Simulation summary

formula, symmetry, theory, theoretical bandgap Eg for a single spin orientation [eV]
BaRu3O12, "R3c, #161", HSE06, 4.01
Mg2Co3MnS8, "R-3m, #166", HSE06, 1.96
Cs3Ca4F12, "Im-3m, #229", HSE06, 9.33
PaTaMn2H6, "R-3m, #166", HSE06, 1.53
Cs2LiNiBr6, "P-3m1, #164", HSE06, 3.17
ZnPtSbO6, "P-31c, #163", HSE06, 4.13
AgNi2Cl6, P-31m, HSE06, 3.95
SrCa2PuTe4, "P2/m, #10", HSE06, 2.26
CrP2S6, R3, HSE06, 3.23